Computed values

| Compound | Symmetry | Functional | Result |
|---|---|---|---|
| SrGaSnH | P3m1 | r2SCAN | volume of the unit cell 88.52 Å³; number of formula units Z 1 |
| Sr2GeO4 | P2_1/m | vdW-DF3-opt2 | unit-cell volume (Z = 2) 218.7 Å³ |
| Mo2Si2O7 | C2/m | r²SCAN+U | unit cell volume (22 atoms) 259.4 Å³ |
| PdBa2TeO6 | Fm-3m | HSE06 | volume of the conventional unit cell 565.6 Å³; number of formula units Z 4; volume per atom 14.14 Å³ |
| Sn4PdFe6 | R-3m | PBEsol | unit-cell volume (hexagonal axes) 494.5 Å³; number of atoms in the cell 33; volume per atom 14.98 Å³ |
| Ti2NbCo6Ni3 | R3m | HSE06 | unit cell volume (hexagonal axes) 406.2 Å³; number of atoms in the cell 36; volume per atom 11.28 Å³ |
| IrSrSi | P2_13 | r2SCAN | unit cell volume (12 atoms) 271.9 Å³; volume per atom 22.66 Å³ |
| GaIn3Se2S2 | P3m1 | PBE+D3(BJ) | unit cell volume 211.6 Å³; number of formula units Z 1; volume per atom 26.46 Å³ |
| YRhGe3 | I4mm | OFR2 | cell volume V (Z = 2) 186.4 Å³; volume per atom 18.64 Å³ |
| ZnHgS2 | P-4m2 | PBEsol | unit cell volume 88.60 Å³; number of formula units Z 1; volume per atom 22.15 Å³ |
| PdSeS | P2_12_12_1 | r²SCAN+rVV10 | unit cell volume (12 atoms) 246.7 Å³ |
| NbZrN2 | P-6m2 | SevenNet-l3i5 (machine-learned potential) | cell volume V 46.06 Å³; number of formula units Z 1 |
| Sc3YIn4N8 | P3m1 | PET-OMat-S (machine-learned potential) | volume of the conventional unit cell 251.4 Å³; number of formula units Z 1 |
| NbTaK2O6 | Imm2 | r²SCAN+D3(BJ) | conventional cell volume 254.4 Å³; number of atoms in the cell 20 |
| AgBi2S3Br | P21/m | PBEsol | unit-cell volume (Z = 2) 326.1 Å³; volume per atom 23.29 Å³ |
| IrPtAl2 | Pmmm | r2SCAN | volume of the conventional unit cell (Z = 1) 55.72 Å³ |
| KLiMn2Si4O12 | C2/m | r²SCAN+U | conventional cell volume 472.4 Å³; number of formula units Z 2; volume per atom 11.81 Å³ |
| InGaP2 | P3m1 | GFN1-xTB (tight binding) | cell volume V (8 atoms) 193.2 Å³ |
| In8Ga6AlMoF32 | C2/m | r2SCAN | unit-cell volume 1520 Å³; number of atoms in the cell 96 |
| lacunar spinel AlV4S8 | F-43m | PBE | volume of the conventional unit cell (52 atoms) 916.7 Å³ |
| AlInN2 | Cm | LDA | cell volume (16 atoms) 199.3 Å³ |
| Pd3Na2 | Immm | r2SCAN | cell volume (Z = 2) 202.5 Å³ |
| WZrHfC | P-6m2 | r2SCAN | unit cell volume 130.9 Å³; number of formula units Z 2 |
| Ti3HfSi4 | Pmmm | PBEsol | unit cell volume (8 atoms) 118.8 Å³ |
| AgMo4 | I4/m | SevenNet-l3i5 (machine-learned potential) | unit cell volume (10 atoms) 163.1 Å³ |
| TiP3N6 | P2_12_12 | r²SCAN+rVV10 | cell volume V (Z = 2) 217.2 Å³ |
| Co4Ni | I4/mmm | SevenNet-l3i5 (machine-learned potential) | cell volume V (10 atoms) 107.7 Å³ |
| V2LuLaO8 | I-4m2 | r2SCAN | unit-cell volume 335.9 Å³; number of formula units Z 2 |
| Al2Se3 | Imm2 | r²SCAN+D4 | unit-cell volume 248.5 Å³; number of atoms in the cell 10; volume per atom 24.85 Å³ |
| Ta3IrBa3RbCsO13 | Amm2 | r²SCAN+rVV10 | cell volume V 1286 Å³; number of formula units Z 4 |
| Mo3WN4 | C2/m | PBEsol | cell volume V 157.5 Å³; number of formula units Z 2 |
| K3P | P6/mmm | PBEsol | unit cell volume 182.7 Å³; number of formula units Z 1 |